Simulation summary

CaCoCu4O6 in Pmm2
functional: PBEsol
remark: another spin order may be lower
net magnetic moment per formula unit: 2.52 μB

Nb2Be3Al in R-3m
functional: r²SCAN
net magnetic moment per formula unit: 0.00 μB

Ti10Si7 in P-31m
functional: r²SCAN
net magnetic moment per formula unit: 0.00 μB

FePdCu2 in I-4m2
functional: HSE06
remark: another spin order may be lower
net magnetic moment per formula unit: 3.49 μB

MgMn4S6 in R-3
functional: WC
remark: another spin order may be lower
net magnetic moment per formula unit: 1.64 μB

LiCaMnCl5 in C2/c
functional: r2SCAN+U+rVV10
net magnetic moment per formula unit: 0.00 μB

KNpF6 in R-3m
functional: r2SCAN+U
net magnetic moment per formula unit: 2.0 μB

Tl4BaV2O8 in I422
functional: r²SCAN
net magnetic moment per formula unit: 0.00 μB